- TiPtAuLi in I$\bar{4}$m2, no. 119: r²SCAN min. optical phonon freq. at Γ (imag. as negative) 78.53 1/cm
- Ca$_2$Ni$_3$As in R$\bar{3}$m, no. 166: PET-OMat-S (machine-learned potential) min. optical phonon freq. at Γ (imag. as negative) 105.6 1/cm
- ordered Cs$_{0.5}$Rb$_{0.5}$LiS in P4mm, no. 99: SevenNet-l3i5 (machine-learned potential) min. optical phonon freq. at Γ (imag. as negative) 60.38 1/cm
- Zr$_2$CuZn in P4/mmm, no. 123, keeping the Zr$_2$AuZn lattice: GGA-PBEsol min. optical phonon freq. at Γ (imag. as negative) 94.13 1/cm
- ZrFe$_4$Au in F$\bar{4}$3m, no. 216: HSE min. optical phonon freq. at Γ (imag. as negative) 102.4 1/cm
- LaSc$_3$S$_4$ in Pm$\bar{3}$m, no. 221, biaxially strained by +0.75% in the (001) plane: GGA-PBEsol min. optical phonon freq. at Γ (imag. as negative) 90.52 1/cm
- Bi$_2$Te$_2$O$_7$ in C2/m, no. 12, +2% strain along the [100] axis, no transverse cell relaxation: GGA-PBEsol min. optical phonon freq. at Γ (imag. as negative) -63.90 1/cm, mean high-frequency relative permittivity 5.408, n$_∞$ (orientational average) 2.326
- Hf3Co in P4/mmm: SevenNet-0 (machine-learned potential) (remark: doubtful: it relaxed to a cell whose proportions differ from the given one's by over 8%) min. optical phonon freq. at Γ (imag. as negative) 55.99 1/cm
- TiCoZn in Cmcm, no. 63, keeping the ZrCoZn lattice: GGA-PBEsol min. optical phonon freq. at Γ (imag. as negative) 94.79 1/cm
- ordered GaP$_{0.2}$As$_{0.6}$Sb$_{0.2}$ in Imm2, no. 44: r²SCAN min. optical phonon freq. at Γ (imag. as negative) 54.59 1/cm, average κ$_L$ at room temperature 22.91 W/m-K, orientation-averaged phonon thermal conductivity at room temperature for isotopically pure material 23.36 W/m-K
- Rb2VI3F in Immm: HSE min. optical phonon freq. at Γ (imag. as negative) 32.23 1/cm
- SrLa$_3$Zn$_2$ in P4/mmm, no. 123: PET-OMAD-S (machine-learned potential) min. optical phonon freq. at Γ (imag. as negative) 49.54 1/cm
- BAl3Sb4 in R3m, at 1.5 GPa: r²SCAN min. optical phonon freq. at Γ (imag. as negative) 42.78 1/cm
- ordered Mg$_{0.6}$Zn$_{0.2}$Cd$_{0.2}$ in Imm2, no. 44: HSE min. optical phonon freq. at Γ (imag. as negative) 46.71 1/cm
- SrAgO2 in C2/m: r2SCAN+D3(BJ) min. optical phonon freq. at Γ (imag. as negative) 59.05 1/cm
- MoVS2Se2 in P-6m2: r2SCAN+D3(BJ) min. optical phonon freq. at Γ (imag. as negative) 31.34 1/cm
- KCaI$_2$Br in P1, no. 1: GGA-PBEsol min. optical phonon freq. at Γ (imag. as negative) 28.71 1/cm, mean high-frequency relative permittivity 3.148, n$_∞$ (orientational average) 1.774
- SnHgS$_2$ in P$\bar{3}$m1, no. 164: PET-OMAD-S (machine-learned potential) min. optical phonon freq. at Γ (imag. as negative) 15.92 1/cm
- YScIn2N4 in P4mm: AM05 min. optical phonon freq. at Γ (imag. as negative) 85.68 1/cm
- Cu2HgSiSeTe3 in Cm, -3.6% uniaxial strain along [100]: PET-OMAD-S (machine-learned potential) min. optical phonon freq. at Γ (imag. as negative) 34.73 1/cm
- ScNb$_2$Mn$_3$ in P4/mmm, no. 123, P = 2 GPa: GGA-PBEsol min. optical phonon freq. at Γ (imag. as negative) 85.19 1/cm
- alpha-oxygen (O), P = 1.5 GPa: PBEsol+D3(BJ) min. optical phonon freq. at Γ (imag. as negative) 144.0 1/cm
- ScTiV2P2 in I4mm: r²SCAN min. optical phonon freq. at Γ (imag. as negative) 190.9 1/cm
- cubic Laves phase LaMg$_2$: optPBE-vdW min. optical phonon freq. at Γ (imag. as negative) 58.46 1/cm
- Ga2Al2P3Sb in C2, at 1.5 GPa: PET-OMat-S (machine-learned potential) min. optical phonon freq. at Γ (imag. as negative) 86.32 1/cm
- WGe$_2$ in I4/mmm, no. 139, +1% strain applied along the [110] axis: r²SCAN min. optical phonon freq. at Γ (imag. as negative) 157.5 1/cm
- Pb2HgSnTe4 in No. 99: r²SCAN min. optical phonon freq. at Γ (imag. as negative) -30.62 1/cm
- In$_2$SSe$_2$ in Imm2, no. 44: GGA-PBEsol min. optical phonon freq. at Γ (imag. as negative) 52.39 1/cm
- TiPtS$_3$Se in P3m1, no. 156: optPBE-vdW min. optical phonon freq. at Γ (imag. as negative) 15.46 1/cm
- Rh$_2$PdAuNi$_4$Ge$_4$ in I4mm, no. 107, biaxially strained by +0.8% in the (001) plane: PET-OMAD-S (machine-learned potential) min. optical phonon freq. at Γ (imag. as negative) 65.44 1/cm
- Co$_2$NiCu$_4$ in P1, no. 1: MACE-MPA-0 (machine-learned potential) min. optical phonon freq. at Γ (imag. as negative) 134.1 1/cm
- Ti4IrRh in P4/mmm: HSE min. optical phonon freq. at Γ (imag. as negative) 105.9 1/cm